Calculated properties

According to r²SCAN, Ni2GeTe (P3m1) has a magnetic moment of 0.00 μB/formula unit.
At the AM05 level, Ni₃CoFe₄ (P4/mmm, No. 123) shows a total spin moment per formula unit of 13.54 μB.